Na₃MgTl₄ (I4/mmm) by r²SCAN → magnetic moment 0.00 μB/formula unit
BaNiF6 (R-3m) by r²SCAN+U → net moment 0.00 μB per formula unit
L12 VNi₃ (Pm3̄m) by r²SCAN+rVV10 (remark: other calculations of this phase find no net moment) → net magnetic moment 1.09 μB/formula unit
Li₄NiF₇ (Pmn2₁) by PBE+U → magnetic moment 0.00 μB per formula unit
BaZn₂Bi₂ (I4/mmm) by r²SCAN → net magnetic moment 0.00 μB per formula unit
RuSeS (Pmn2₁) by r²SCAN → total spin moment 0.00 μB/formula unit
Li₄OsO₅ (I4/m) by r²SCAN → net magnetic moment 0.00 μB per formula unit
ScSe₂ (C2/m) by r²SCAN → total magnetic moment 0.00 μB per formula unit
MnAu (P4/mmm) by r²SCAN → magnetic moment 0.00 μB/formula unit
chromium disilicide (P4/mmm) by HSE06 (remark: not the ground state) → magnetic moment per formula unit 1.91 μB
Co₅BSi₂ (I4/mcm) by r²SCAN → magnetic moment per formula unit 5.17 μB
NiAl₂ (Fm3̄m) by r²SCAN → magnetic moment 0.00 μB/formula unit